First-principles data

## cubic NaSnS2 (space group Fd-3m)
DFT (PBEsol) results
unit cell volume: 1373 Å³
number of formula units Z: 16
volume per atom: 21.46 Å³

## Cu3Au-type PaIr3
r2SCAN meta-GGA results
unit cell volume (Z = 1): 67.08 Å³
volume per atom: 16.77 Å³

## monoclinic TaW2C2 (space group C2/m)
PET-MAD-S 1.6 (machine-learned potential) results
unit cell volume: 119.1 Å³
number of formula units Z: 2

## trigonal WMo2ReS8 (space group P3m1)
PBE+D3(BJ) results
unit cell volume (12 atoms): 206.2 Å³

## rhombohedral Sc4C2S (space group R-3m)
r2SCAN meta-GGA results
unit cell volume (hexagonal axes): 345.7 Å³
number of formula units Z: 3

## monoclinic NbWS2Te2 (space group Pm)
PBE+D3(BJ) results
unit cell volume: 127.3 Å³
number of formula units Z: 1

## cubic LaIn3 (space group Pm-3m)
vdW-DF-C09 results
unit cell volume (Z = 1): 105.5 Å³
volume per atom: 26.36 Å³

## orthorhombic In3P2As (space group Imm2)
DFT (PBEsol) results
unit cell volume (12 atoms): 315.7 Å³